Computed values

Y3Pt12Zn (P4/mmm)
functional: r²SCAN
zinc electric field gradient (Vzz): -0.42 ×10²¹ V/m²
ηQ(Zn): 0.00
magnitude of CQ(Zn): 1.24 MHz
highest ν_NQR(Zn): 0.373 MHz

Y3Ag3TiS8 (R-3m)
functional: r²SCAN
silver electric field gradient (Vzz): -2.50 ×10²¹ V/m²
ηQ(Ag): 0.37
yttrium electric field gradient (Vzz): 3.38 ×10²¹ V/m²
ηQ(Y): 0.30
titanium electric field gradient (Vzz): -0.057 ×10²¹ V/m²
ηQ(Ti): 0.00